| Formula | Symmetry | Functional | Onset of strong absorption (10 per μm) [eV] | Reflectance at 589 nm [%] | Refractive index at 589 nm | Extinction coefficient at 589 nm | Refractive index at 193 nm | Extinction coefficient at 193 nm |
|---|---|---|---|---|---|---|---|---|
| BeHg3SeTe3 | Amm2 | TASK | 1.992 | 32.26 | 3.513 | 0.615 | 2.090 | 1.530 |
| Mg3GeS2Se2 | Cmmm | PBEsol | 2.249 | 36.13 | 4.004 | 0.195 | 1.978 | 2.138 |